Simulation summary

1. La3BiThO4Te in P4/nmm, temperature: 300: Boltzmann equation in the hybrid HSE06 average lattice thermal conductivity at 300 K from the Boltzmann transport equation (HSE06) 5.55 W/(m K), lattice contribution to the thermal conductivity at 300 K, minimized over direction (Boltzmann equation, HSE06 hybrid functional) 1.88 W/(m K), max-to-min anisotropy ratio of the phonon thermal conductivity at 300 K from HSE06 BTE calculations 3.93, average phonon linewidth-to-frequency ratio at 300 K from the Boltzmann transport equation with HSE06 1.78 %, ratio of coherences' conductivity κC to total lattice thermal conductivity at 300 K (Boltzmann equation, HSE06) 3.69 %
2. barium zinc gallium nitride BaZn2Ga2N4 in P42/m, temperature: 300: Boltzmann equation in the hybrid HSE06 average lattice thermal conductivity at 300 K from the Boltzmann transport equation (HSE06) 6.57 W/(m K), lowest principal lattice thermal conductivity κ_lat at T = 300 K with the HSE06 hybrid functional 4.87 W/(m K), ratio of the largest to the smallest principal lattice thermal conductivity at 300 K calculated with the HSE06 hybrid functional 2, mode-averaged phonon linewidth normalized by frequency at 300 K with the HSE06 hybrid functional 1.3 %, ratio of coherences' conductivity κC to total lattice thermal conductivity at 300 K (Boltzmann equation, HSE06) 4.00 %
3. Si4C4O in P-3m1, temperature: 300: Boltzmann equation in the hybrid HSE06 average lattice thermal conductivity at 300 K from the Boltzmann transport equation (HSE06) 213.74 W/(m K), lowest principal lattice thermal conductivity κ_lat at T = 300 K with the HSE06 hybrid functional 148.4 W/(m K), max-to-min anisotropy ratio of the phonon thermal conductivity at 300 K from HSE06 BTE calculations 1.66, average phonon linewidth-to-frequency ratio at 300 K from the Boltzmann transport equation with HSE06 0.22 %, ratio of coherences' conductivity κC to total lattice thermal conductivity at 300 K (Boltzmann equation, HSE06) 0.07 %
4. TlBaLaSi3O9 in P-1, temperature: 300: Boltzmann equation in the hybrid HSE06 average lattice thermal conductivity at 300 K from the Boltzmann transport equation (HSE06) 0.76 W/(m K), lattice contribution to the thermal conductivity at 300 K, minimized over direction (Boltzmann equation, HSE06 hybrid functional) 0.70 W/(m K), max-to-min anisotropy ratio of the phonon thermal conductivity at 300 K from HSE06 BTE calculations 1.23, mode-averaged phonon linewidth normalized by frequency at 300 K with the HSE06 hybrid functional 4.0 %, ratio of coherences' conductivity κC to total lattice thermal conductivity at 300 K (Boltzmann equation, HSE06) 36.81 %